Simulation summary

compound; symmetry; theory; remark; magnetic moment [μB/formula unit]
orthorhombic Cu1 In2 S4 V1; Amm2, no. 38; TASK; another spin order may be lower; 2.02
orthorhombic Al1 Sb3 Sr3; Cmce, no. 64; r2SCAN; -; 0.00
Sr₂YReO₆ double perovskite; -; r2SCAN; -; 0.00
Li3AmTe3; R-3; r2SCAN+rVV10; -; 6.00